Calculated properties

monoclinic Ti₉SnO₂₀ in C2/m was studied in DFT-HSE06, where its unit cell volume (Z = 2) equals 630.0 Å³. 4H-tin disulfide in P6₃mc was studied in SevenNet-0+D3(BJ) (machine-learned potential), where its unit cell volume (Z = 2) equals 136.0 Å³. Within DFT-r2SCAN, Ra2BiTaO6 in C2/m is found to have a unit cell volume (Z = 2) of 326.4 Å³. YZr2N3 in I4/mmm was studied in DFT-PBEsol, where its unit cell volume equals 150.1 Å³ and its number of atoms in the cell equals 12.